First-principles data

When tetragonal PrOI [P4/nmm, tetragonal] is calculated with r2SCAN+D4 (remark: 4f levels left out), the exfoliation energy (E_exf) is 11.7 meV/Å^2, the single-layer E_vac − E_VBM (E_vac − E_F for a metal) is 6.86 eV, the calculated difference between the minimum direct gap and the fundamental band gap of the freestanding monolayer is 0.36 eV, the calculated band gap increase from bulk to freestanding monolayer is 0.16 eV and the work function difference ΔΦ between the two faces of a free-standing layer is 0.00 eV.